Q: What does LAK give for aluminum trifluoride (R$\bar{3}$m, no. 166)?
A: The unit cell volume (hexagonal axes) is 139.7 Å³, the number of formula units Z is 3 and the volume per atom is 11.64 Å³.

Q: What does r²SCAN+rVV10 give for Tb2SiCl2 (P-3m1)?
A: The unit cell volume is 130.6 Å³, the number of formula units Z is 1 and the volume per atom is 26.12 Å³.

Q: What does HSE12s give for C2 Ti1 V2 (C2/m, no. 12)?
A: The unit cell volume (Z = 2) is 107.2 Å³.

Task: estimate the r²SCAN result for Zr5C3As2 (R-3m).
Answer: unit cell volume (hexagonal axes, Z = 3) 473.4 Å³ and volume per atom 15.78 Å³

Task: estimate the r²SCAN result for Cu1 O14 S2 Sm2 Te2 (P$\bar{1}$, no. 2).
Answer: unit cell volume 289.8 Å³ and number of formula units Z 1

Task: estimate the PET-MAD-S 1.6 (machine-learned potential) result for In1 N2 Sc1 (I$\bar{4}$2d, no. 122).
Answer: unit cell volume 241.7 Å³ and number of formula units Z 4

Q: What does r²SCAN give for barium molybdate(VI) (P2$_1$/m, no. 11)?
A: The unit cell volume is 206.3 Å³ and the number of formula units Z is 2.

Task: estimate the r²SCAN+rVV10 result for Ag2 Sn1 Te3 (Imm2, no. 44).
Answer: unit cell volume 395.2 Å³, number of atoms in the cell 12 and volume per atom 32.93 Å³

Q: What does r²SCAN give for Na1 O12 P4 Tb1 (P2$_1$/c, no. 14)?
A: The unit cell volume is 909.4 Å³ and the number of formula units Z is 4.

Q: What does r²SCAN give for Cu8 N1 (Fm$\bar{3}$m, no. 225)?
A: The unit cell volume is 402.5 Å³ and the number of formula units Z is 4.

Task: estimate the PET-OMat-S (machine-learned potential) result for Sc3FeGa3Sn2 (P-62m).
Answer: unit cell volume 175.9 Å³ and number of formula units Z 1

Task: estimate the MACE-MPA-0 (machine-learned potential) result for Hf3Co4Si4 (Immm).
Answer: unit cell volume (Z = 2) 307.6 Å³